Compound  Space group  Functional  Permittivity at 633 nm (ε1)  Permittivity at 633 nm (ε2)
DyPdAs  Pnma, orthorhombic  DFT-r2SCAN  15  18
SrNi2Sb2  I4/mmm, tetragonal  DFT-r2SCAN  -2.5  14
La2AgGa  Fm-3m  DFT-r2SCAN  -1.1  19
CaYSn6  P4/mmm, tetragonal  DFT-r2SCAN  -27  24
SrAgSn  Pnma, orthorhombic  DFT-r2SCAN  9.4  15
WCo8  I4/mmm, tetragonal  DFT-r2SCAN  -2.1  34
SrMo2Ge2C  P4/mmm, tetragonal  DFT-r2SCAN  3.9  21
La3CoIn  P63/mmc  DFT-r2SCAN  -3.9  19
SrAg4Au2  Cmmm, orthorhombic  DFT-r2SCAN  -12  12
SrMg3Zn2  C2/m, monoclinic  DFT-r2SCAN  -14  15
Ti3TaSe8  R-3m, rhombohedral  r²SCAN+rVV10  -0.23  6.8
NbCrRuZn  F-43m, cubic  DFT-r2SCAN  7.2  30
Ti2Rh9Cu  P4/mmm, tetragonal  DFT-r2SCAN  -15  35
PdPt2In2  C2/c  DFT-r2SCAN  -6.4  15
Sr2RhAs  P21/m, monoclinic  r²SCAN+rVV10  4.0  13
YCu2Sn  P63/mmc, hexagonal  DFT-r2SCAN  8.2  12
zirconium sulfocarbide MAX phase  -  DFT-r2SCAN  0.03  11
ZrFe3Ge2  P63/mmc, hexagonal  DFT-r2SCAN  -4.8  21
Pd3Ge  Immm, orthorhombic  DFT-r2SCAN  -8.5  13
La3Pd4Al4  I-43m, cubic  DFT-r2SCAN  -4.4  18
TaV4Fe5  P4/mmm, tetragonal  DFT-r2SCAN  1.1  18
Ta2Ru5SiB2  P4/mbm  DFT-r2SCAN  22  23
BaNi6Al12  R-3m, rhombohedral  DFT-r2SCAN  -2.8  28
Ca3Zn2Ga9  Immm, orthorhombic  DFT-r2SCAN  0.32  30